FeCo6 (I4/mmm) by r2SCAN => cell volume V 155.4 Å³, number of atoms in the cell 14
HfMn$_{2}$O$_{9}$Sr$_{3}$ (P-3m1) by HSE06 => cell volume V (15 atoms) 176.1 Å³
Cl$_{8}$InNa$_{2}$U (P2/m) by r2SCAN+U => cell volume V (Z = 1) 331.8 Å³, volume per atom 27.65 Å³
W10FeAl (P3m1) by r2SCAN => cell volume V (Z = 1) 186.1 Å³, volume per atom 15.51 Å³
Mg2GeSiO6 (P21/c) by HSE06 => cell volume V 171.9 Å³, number of formula units Z 2
NbO$_{7}$V$_{2}$ (Pa-3) by r2SCAN => cell volume V 668.8 Å³, number of atoms in the cell 40
hexagonal B$_{2}$Nb by r2SCAN+rVV10 => cell volume V (3 atoms) 27.95 Å³, volume per atom 9.316 Å³
Mn2B (Cmcm) by r2SCAN => cell volume V (12 atoms) 121.0 Å³, volume per atom 10.08 Å³